Computed values

Within DFT (LDA), LaO<sub>2</sub> [Fm-3m, cubic] is found to have a unit cell volume of 177.9 Å³ and a number of formula units Z of 4.

Within PET-OMat-S (machine-learned potential), LiNbCu<sub>4</sub> [F-43m, cubic] is found to have a cell volume V of 321.5 Å³ and a number of formula units Z of 4.

SiP<sub>2</sub>O<sub>6</sub>F<sub>2</sub> [P-3, trigonal] was studied in MACE-MPA-0+D3(BJ) (machine-learned potential), where its unit cell volume (11 atoms) equals 137.3 Å³.

monoclinic Cd3SSeTe [Cc] was studied in PET-OMat-S (machine-learned potential), where its volume of the unit cell (Z = 4) equals 732.8 Å³.

Within PET-OMat-S (machine-learned potential), NpSi<sub>3</sub> [P4/mmm, tetragonal] is found to have a unit cell volume of 64.31 Å³ and a number of atoms in the cell of 4.

Within DFT-PBE, In<sub>2</sub>Bi [P6<sub>3</sub>/mmc, hexagonal] is found to have a unit cell volume (6 atoms) of 176.9 Å³.

Al<sub>4</sub>Ge<sub>3</sub>SiTe<sub>4</sub> [R-3m, rhombohedral] was studied in r²SCAN+rVV10, where its unit cell volume (hexagonal axes, 72 atoms) equals 2011 Å³.

Within DFT-r2SCAN, Li2CdSiO4 [I-42m] is found to have a cell volume V (Z = 2) of 171.5 Å³ and a volume per atom of 10.72 Å³.

Within vdW-DF-cx, BiInSeS<sub>2</sub> [P2<sub>1</sub>/m, monoclinic] is found to have a conventional cell volume of 259.6 Å³, a number of atoms in the cell of 10 and a volume per atom of 25.96 Å³.

Within PET-MAD-S 1.6 (machine-learned potential), Ag<sub>5</sub>Cu [Pmmm, orthorhombic] is found to have a conventional cell volume (6 atoms) of 98.94 Å³ and a volume per atom of 16.49 Å³.

Within DFT-PBEsol, ScTi<sub>5</sub>Co<sub>6</sub> [Immm, orthorhombic] is found to have a volume of the unit cell of 312.1 Å³ and a number of atoms in the cell of 24.

Within DFT-r2SCAN, triclinic Mo2TaRuSc17O36 [P1, no. 1] is found to have a unit cell volume (Z = 1) of 646.4 Å³.